crystal	space group	case	theory	largest persistent on-site moment along one axis in the paramagnetic DMFT solution [μ_B]	largest equal-time local moment along one axis in DMFT [μ_B]
rubidium manganese iron sulfide (RbMnFeS3)	C2221	double counting: fixed, kelvin: 600	PBEsol+DMFT at 600 K with a fixed double counting, paramagnetic	3.4	3.66